| Formula | Space group | Case | Method | Result |
|---|---|---|---|---|
| Y-Co compound Y$_{13}$Co$_{6}$ | Im$\bar{3}$, #204 | - | DFT (r2SCAN) | maximum on-site magnetic moment 0.99 Bohr magnetons; μ$_{0M}$ 0.06 T; absolute DOS spin polarization at E$_{F}$ 35 %; ferromagnetic stabilization energy relative to the lowest competing magnetic order 28 meV per magnetic atom |
| double perovskite Tl$_{2}$NiMnO$_{6}$ | - | - | r²SCAN+U | electron effective mass for density of states calculations 0.20 m_e; smallest vertical gap to the next band up among states near the conduction band edge 0.85 eV; electron effective mass in the lightest direction 0.30 m_e; m*$_{e}$ along the heaviest axis 0.31 m_e; energy of the next band above the CBM at the same k-point, relative to the CBM 0.96 eV; hole density-of-states effective mass 1.33 m_e |
| La$_{2}$BiO$_{3}$Br$_{3}$ | P2$_{1}$/m, #11 | - | r²SCAN+D4 | net spin moment 0.0 μ_B/atom |
| IrBe2B2 | I4/mmm | no spin | DFT (r2SCAN) | ρ$_{calc}$ 9.17 g/cc; energy of cohesion 5.29 eV/atom; DOS at the Fermi level 0.244 per eV per atom |
| Li4HfO4 | Cmcm | - | hybrid DFT (HSE06) | calculated min. direct gap 6.19 eV; calculated band gap including spin-orbit coupling 6.03 eV; ρ$_{calc}$ 4.72 g/cc; E$_{hull}$ (compound itself excluded from the hull) 68 meV per atom |
| Cs$_{2}$ZnSiTe$_{4}$ | C2, #5 | - | r²SCAN+rVV10 | formation energy from the elements -0.8 eV/atom |
| WS$_{2}$ (tungsten sulfide) | - | two-dimensional structure | DFT (PBEsol) | calculated energy gap 1.9 eV |
| RbSnSiH | P3m1, #156 | temperature: 300, bands: hse06, carriers: electrons, doping: 19 | AMSET (r²SCAN's bands fitted to HSE06's, with spin-orbit coupling) | μ$_{e}$ (AMSET, 300 K) 608 cm2/V·s; μ$_{e}$ (AMSET, 300 K, second-best axis) 858 cm2/V·s; ratio of POP to total scattering rate for electrons in the pristine crystal at room temperature 85 %; electron POP scattering rate at room temperature (undoped crystal) 21.2 per ps; electron drift mobility μ computed using AMSET at a carrier density of 10¹⁹ cm⁻³ and 300 K 449 cm2/V·s; σ (AMSET, n$_{e}$ = 10¹⁹ cm⁻³, T = 300 K) 719 S/cm |